Crystal & Symmetry & Functional & Remark & Result \\
\hline
Li2NiFeO4 & P2/m & r2SCAN+U & - & volume of the unit cell 70.32 Å³; number of atoms in the cell 8 \\
trigonal PbTh & P312 & DFT (r2SCAN) & - & volume of the unit cell (18 atoms) 554.8 Å³ \\
orthorhombic Fe4O5 & Cmcm & r2SCANh & - & volume of the unit cell (36 atoms) 351.0 Å³ \\
cubic AgCaEuMg & F-43m & DFT (PBEsol) & not the ground state & volume of the unit cell 434.8 Å³; number of atoms in the cell 16; volume per atom 27.17 Å³ \\
tetragonal InRh3Zn2 & P4/mmm & DFT (r2SCAN) & - & volume of the unit cell 85.98 Å³; number of atoms in the cell 6 \\
Sc2AlN3 & Immm & optB88-vdW & - & volume of the unit cell 126.2 Å³; number of atoms in the cell 12 \\
hexagonal B2C2Cd3Pb3 & P-6m2 & PET-OMAD-S (machine-learned potential) & - & volume of the unit cell 191.1 Å³; number of formula units Z 1 \\
monoclinic K4O4Os & C2/m & DFT (r2SCAN) & - & volume of the unit cell (Z = 2) 342.0 Å³ \\
CsCl-type BrCs & Pm-3m & PET-MAD-S 1.6+D3(BJ) (machine-learned potential) & - & volume of the unit cell (2 atoms) 78.42 Å³ \\
monoclinic O7P2V & P2_1 & r2SCAN+U & - & volume of the unit cell 251.6 Å³; number of atoms in the cell 20 \\
orthorhombic PbSi3Sn4 & Amm2 & DFT (PBEsol) & - & volume of the unit cell (Z = 2) 467.1 Å³ \\
tetragonal BiNbSc & I4/mmm & DFT (r2SCAN) & - & volume of the unit cell (Z = 4) 267.9 Å³; volume per atom 22.33 Å³ \\
rhombohedral CaSn2 & R-3m & DFT (PBEsol) & - & volume of the unit cell (hexagonal axes, 9 atoms) 274.8 Å³ \\
tetragonal AuIr3 & P4/mmm & DFT (r2SCAN) & - & volume of the unit cell 60.28 Å³; number of formula units Z 1; volume per atom 15.07 Å³ \\
trigonal Au2Hg2Mg3Sb4 & P-3m1 & DFT (PBEsol) & - & volume of the unit cell 268.5 Å³; number of atoms in the cell 11 \\
Hg4At3Br5 & Cm & PET-MAD-S 1.6+D3(BJ) (machine-learned potential) & - & volume of the unit cell (Z = 2) 861.2 Å³ \\
orthorhombic CaCuPt & Pnma & r2SCAN+rVV10 & - & volume of the unit cell (12 atoms) 222.1 Å³ \\
epsilon-FeSi & P213 & rMS-RPBEl & - & volume of the unit cell (Z = 4) 86.26 Å³ \\
wurtzite CuI & - & PBEsol+U & - & volume of the unit cell (Z = 2) 105.8 Å³; volume per atom 26.46 Å³ \\
Ag3Cu & P4/mmm & DFT (PBEsol) & - & volume of the unit cell (4 atoms) 61.40 Å³; volume per atom 15.35 Å³ \\
trigonal Ag2AuIn & P-3m1 & DFT (PBEsol) & - & volume of the unit cell 72.85 Å³; number of formula units Z 1 \\
rhombohedral B4Re5W2 & R-3m & DFT (PBE) & - & volume of the unit cell (hexagonal axes) 401.3 Å³; number of formula units Z 3; volume per atom 12.16 Å³ \\
tetragonal BaGe2PtZn & I-4m2 & DFT (LDA) & - & volume of the unit cell 202.2 Å³; number of formula units Z 2 \\
Heusler Ag2InLi & Fm-3m & DFT (PBEsol) & - & volume of the unit cell (Z = 4) 275.4 Å³; volume per atom 17.21 Å³ \\
CeH2I3 & P-1 & r2SCAN+rVV10 & - & volume of the unit cell 437.9 Å³; number of atoms in the cell 12; volume per atom 36.49 Å³ \\
tetragonal Al5Cu3Pt2 & P4/mmm & PET-OMat-S (machine-learned potential) & - & volume of the unit cell (10 atoms) 139.7 Å³ \\
orthorhombic Cs2GaO2 & Ibam & DFT (r2SCAN) & - & volume of the unit cell (Z = 4) 1002 Å³ \\
tetragonal F4KMnTl & I4mm & DFT (PBEsol) & - & volume of the unit cell (14 atoms) 235.2 Å³ \\
tetragonal CdTe2Zn & P-4m2 & DFT (r2SCAN) & - & volume of the unit cell 127.1 Å³; number of atoms in the cell 4; volume per atom 31.78 Å³ \\
trigonal C3Ge3PbTa5 & P3m1 & DFT (r2SCAN) & - & volume of the unit cell 218.9 Å³; number of formula units Z 1; volume per atom 18.24 Å³ \\
orthorhombic AsIrTe & Pca2_1 & DFT (PBEsol) & - & volume of the unit cell (12 atoms) 235.1 Å³; volume per atom 19.60 Å³ \\
orthorhombic AlCsHg2Te4 & I222 & DFT (r2SCAN) & - & volume of the unit cell 643.4 Å³; number of formula units Z 2 \\